Simulation summary

## orthorhombic Ba3Zn2In9 (Immm)
r2SCAN meta-GGA results
G-modulus: 19.5 GPa
modulus of elasticity: 50.0 GPa
Poisson coefficient: 0.28
density ρ: 6.58 g/cm^3
modulus of hydrostatic compression: 38.0 GPa
universal anisotropy index (5G_V/G_R + K_V/K_R − 6): 0.44